Computed values

In3B3N4As2 in Amm2 was studied in r²SCAN+D3(BJ), where its cell volume V equals 396.2 Å³ and its number of formula units Z equals 2.
Within TM, Au6In5 in C2/m (remark: doubtful: it relaxed to a cell whose proportions differ from the given one's by over 8%) is found to have a cell volume V of 442.6 Å³ and a number of formula units Z of 2.
CoFe3N4 in Pc was studied in GGA-PBEsol, where its cell volume V (16 atoms) equals 146.1 Å³.
AgCu2Sn in Pm was studied in SevenNet-l3i5 (machine-learned potential), where its cell volume V equals 129.8 Å³ and its number of formula units Z equals 2.
Within PBE+D3(BJ), NaLiNbO2 in P3m1 is found to have a cell volume V (5 atoms) of 61.24 Å³ and a volume per atom of 12.25 Å³.
Ba2Te7O16 in C2 was studied in PBE0, where its cell volume V (Z = 2) equals 884.5 Å³ and its volume per atom equals 17.69 Å³.
Within HSE06+D3, diphosphorus triselenide in P2_1/c is found to have a cell volume V of 459.4 Å³ and a number of formula units Z of 4.
Within HSE06, Al2VO4 in Imma is found to have a cell volume V of 267.1 Å³ and a number of atoms in the cell of 28.